r2SCAN+U run on SrAg2CrF8 in No. 10 finished: states at the Fermi level per eV per atom of its element (Ag 4d) = 0.30, states at the Fermi level per eV per atom of its element (Sr 4d) = 0.003, states at the Fermi level per eV per atom of its element (Cr 3d) = 0.14, states at the Fermi level per eV per atom of its element (F 2p) = 0.039